Compound	Space group	Case	Theory	Remark	Result
monoclinic Ca2 Nb2 O7	P21/c, monoclinic	-	r2SCAN	-	bulk modulus K 72 GPa
tetragonal Co4 Pt5	I4/mmm, tetragonal	-	r2SCAN	metallic, and in good metals electrons carry most of the heat	PBEsol Wiedemann-Franz electronic thermal conductivity κel at 300 K 96 W/(m K); Pugh's ductility index (B/G) 2.50; vl 4.75 km/s; S-wave velocity VS 2.42 km/s; Debye velocity 2.72 km/s; characteristic Debye temperature Θ 339 K; minimum lattice thermal conductivity κ_min 0.94 W/(m K)
(100)-oriented cubic Ni1 Si64 surface	P-43m, cubic	terminated by 8 Si over 8 Si, 8 Si, 8 Si, 8 Si, 8 Si and 8 Si, from the bulk band edges	r2SCAN	-	CBM depth below vacuum 4.6 eV
non-crystalline 38.9Al2O3–31.9SiO2–29.2CaO (mol%)	-	-	r2SCAN+rVV10	a learned potential made the glass	average Born effective charge of Al 2.62 e; average Born effective charge of Ca 2.36 e; average Born effective charge of O -1.77 e; average Born effective charge of Si 3.05 e
TaNb12Ir3	Pmmm	-	r2SCAN	-	N(EF) 0.71 per eV per atom
orthorhombic ordered Mg0.75Hg0.25S0.75Te0.25	Pmm2, orthorhombic	-	PBEsol	-	Hill-averaged shear modulus GH 14.40 GPa; Hill-averaged Young's modulus 39.48 GPa; Hill-averaged Poisson ratio 0.371; aggregate compressional wave velocity VP 4.152 km/s; vt (polycrystal) 1.881 km/s
trigonal Cd1 I6 Zr1	P-31m, trigonal	-	r2SCAN+rVV10	-	shortest Zr–I distance 2.88 Å; shortest Cd–I distance 2.98 Å
tetragonal O10 Pt1 Ti4	P42/mnm, tetragonal	-	r2SCAN+U	-	density 5.73 g cm⁻³; energy relative to the most stable decomposition products 15 meV/atom